Calculated properties

When FeGeAsO (Pmc2_1, no. 26) is calculated with r2SCAN, the d(log moment)/d(log volume) is 0.36 and the bulk modulus (K) is 39.7 GPa.
When Sn2In3PtCa3 (P-62m, no. 189) is calculated with r2SCAN, the density of states at the Fermi level with spin-orbit coupling is 0.26 per eV per atom.